Q: What does PBEsol give for MgHf2C (R3m)?
A: The frequency of the lowest Γ-point optical mode (negative values denote imaginary frequencies) is 114.4 cm^-1, the phonon-limited basal-plane resistivity at 300 K is 21.57 μΩ-cm, the c-axis ρ$_{e}$-ph at 300 K is 59.51 μΩ-cm, the total EPC strength λ is 0.305 and the mean free path of electrons at 300 K is 6.184 nm.

Task: estimate the HISS result for delta-Pd$_{2}$Al$_{3}$ (P-3m1, #164).
Answer: frequency of the lowest Γ-point optical mode (negative values denote imaginary frequencies) 152.8 cm^-1